Simulation summary

Ba7Ge4Te5 (Pm, No. 6); r2SCAN; conventional cell volume (16 atoms) 650.9 Å³; volume per atom 40.68 Å³
TiSiO4 (Pmma, No. 51); PBE; conventional cell volume (12 atoms) 249.4 Å³
Mg2IrH7 (R-3m, No. 166); r2SCAN; conventional cell volume (hexagonal axes) 303.3 Å³; number of formula units Z 3
CrMn8 (I4/mmm, No. 139); r2SCAN (remark: doubtful: a missing or small moment may come from starting with too little spin, or none); conventional cell volume (Z = 2) 190.4 Å³
Sc4Bi2AsTe (Cmmm, No. 65); r²SCAN+SOC; conventional cell volume (16 atoms) 399.9 Å³
Ba3TiO5 (I4/mcm); rigid-ion Morse (force field); conventional cell volume 648.1 Å³; number of formula units Z 4
CsAcSe2 (R-3m, No. 166); r²SCAN+rVV10; conventional cell volume (hexagonal axes) 458.3 Å³; number of atoms in the cell 12; volume per atom 38.19 Å³
Sn3PbSeS3 (P4/mmm, No. 123); r2SCAN; conventional cell volume 206.3 Å³; number of formula units Z 1
MgAu5 (P-62m, No. 189); r2SCAN (remark: doubtful); conventional cell volume (Z = 1) 104.6 Å³; volume per atom 17.44 Å³
TaMo2CrN2 (P4mm); PBEsol; conventional cell volume (Z = 1) 69.36 Å³
LaPtCu4 (F-43m, No. 216); r2SCAN; conventional cell volume (Z = 4) 366.5 Å³; volume per atom 15.27 Å³
Pb3S2Se (Immm); PET-MAD-S 1.6 (machine-learned potential); conventional cell volume (Z = 2) 332.2 Å³